Simulation summary

We ran r2SCAN+rVV10 on Tl3Ce3PaS8 [R-3m] and found that its 6d orbital population per Pa atom (occupied states) is 2.4, its 5f orbital population per Pa atom (occupied states) is 1.8, its Pa 5f-band center vs. VBM (occupied states) is -1.31 eV, its 3p orbital population per S atom (occupied states) is 4.6 and its S 3p-band center vs. VBM (occupied states) is -3.43 eV.

When CuO4PdZn [Imma] is calculated with r2SCAN+U, the 3d orbital population per Cu atom (occupied states) is 9.2, the Cu 3d-band center vs. VBM (occupied states) is -3.34 eV, the 3d orbital population per Zn atom (occupied states) is 9.9, the Zn 3d-band center vs. VBM (occupied states) is -5.21 eV, the 4d orbital population per Pd atom (occupied states) is 7.9 and the Pd 4d-band center vs. VBM (occupied states) is -4.08 eV.

We ran r2SCAN+rVV10 on F10NbP [P-1] and found that its 4d orbital population per Nb atom (occupied states) is 2.2, its Nb 4d-band center vs. VBM (occupied states) is -3.45 eV, its 3p orbital population per P atom (occupied states) is 0.8, its P 3p-band center vs. VBM (occupied states) is -5.44 eV, its 2p orbital population per F atom (occupied states) is 5.5 and its F 2p-band center vs. VBM (occupied states) is -2.16 eV.

We ran r2SCAN+U+rVV10 on Cl6CrInSn [P312] and found that its 5s orbital population per In atom (occupied states) is 1.9, its In 5s-band center vs. VBM (occupied states) is -2.13 eV, its 5p orbital population per In atom (occupied states) is 0.8, its 3d orbital population per Cr atom (occupied states) is 4.5, its Cr 3d-band center vs. VBM (occupied states) is -3.25 eV and its 5s orbital population per Sn atom (occupied states) is 2.0.

We ran r²SCAN on LaMg3Rh [P21/m] and found that its 5d orbital population per La atom (occupied states) is 2.7, its La 5d-band center vs. EF (occupied states) is -2.05 eV, its 4f orbital population per La atom (occupied states) is 0.2, its La 4f-band center vs. EF (occupied states) is -1.68 eV, its 4d orbital population per Rh atom (occupied states) is 8.6 and its Rh 4d-band center vs. EF (occupied states) is -2.35 eV.

We ran r²SCAN on Y2TiAu3Al4 [P-4m2] and found that its 4d orbital population per Y atom (occupied states) is 2.1, its Y 4d-band center vs. EF (occupied states) is -2.14 eV, its 3d orbital population per Ti atom (occupied states) is 2.9, its Ti 3d-band center vs. EF (occupied states) is -1.13 eV, its 5d orbital population per Au atom (occupied states) is 9.5 and its Au 5d-band center vs. EF (occupied states) is -5.61 eV.

When Sc2Se6Tl3Y [C2/m] is calculated with r2SCAN+rVV10, the 6s orbital population per Tl atom (occupied states) is 1.9, the Tl 6s-band center vs. VBM (occupied states) is -5.25 eV, the 6p orbital population per Tl atom (occupied states) is 1.0, the 4d orbital population per Y atom (occupied states) is 1.8, the 3d orbital population per Sc atom (occupied states) is 1.6 and the 4p orbital population per Se atom (occupied states) is 4.7.

When GaNiRhV [I-4m2] is calculated with r²SCAN, the 3d orbital population per V atom (occupied states) is 3.8, the V 3d-band center vs. EF (occupied states) is -2.37 eV, the 3d orbital population per Ni atom (occupied states) is 8.8, the Ni 3d-band center vs. EF (occupied states) is -2.37 eV, the 4d orbital population per Rh atom (occupied states) is 8.3 and the Rh 4d-band center vs. EF (occupied states) is -3.49 eV.

We ran r²SCAN on Ba3PdRh [P21/m] and found that its 5p orbital population per Ba atom (occupied states) is 6.0, its Ba 5p-band center vs. EF (occupied states) is -14.23 eV, its 4d orbital population per Rh atom (occupied states) is 8.7, its Rh 4d-band center vs. EF (occupied states) is -2.18 eV, its 4d orbital population per Pd atom (occupied states) is 9.7 and its Pd 4d-band center vs. EF (occupied states) is -2.63 eV.

We ran r²SCAN on La5Y7 [C2/m] and found that its 5d orbital population per La atom (occupied states) is 2.5, its La 5d-band center vs. EF (occupied states) is -0.98 eV, its 4f orbital population per La atom (occupied states) is 0.1, its La 4f-band center vs. EF (occupied states) is -0.59 eV, its 4d orbital population per Y atom (occupied states) is 1.9 and its Y 4d-band center vs. EF (occupied states) is -0.87 eV.

We ran r²SCAN on Rh5CuZn6 [Immm] and found that its 4d orbital population per Rh atom (occupied states) is 8.8, its Rh 4d-band center vs. EF (occupied states) is -2.01 eV, its 3d orbital population per Cu atom (occupied states) is 9.8, its Cu 3d-band center vs. EF (occupied states) is -2.87 eV, its 3d orbital population per Zn atom (occupied states) is 10 and its Zn 3d-band center vs. EF (occupied states) is -6.88 eV.

When As3GeLa2Pd4 [P-4m2] is calculated with r²SCAN, the 4s orbital population per Ge atom (occupied states) is 1.5, the Ge 4s-band center vs. EF (occupied states) is -8.50 eV, the 4p orbital population per Ge atom (occupied states) is 2.7, the Ge 4p-band center vs. EF (occupied states) is -3.35 eV, the 4s orbital population per As atom (occupied states) is 1.6 and the As 4s-band center vs. EF (occupied states) is -11.53 eV.